Calculated properties

Cd in Au at 850 K / r2SCAN / segregation free energy at grain boundaries (ΔF_seg) -0.244 eV / lowest site segregation energy ΔE_seg -0.152 eV / misfit volume ΔV 1.862 Å^3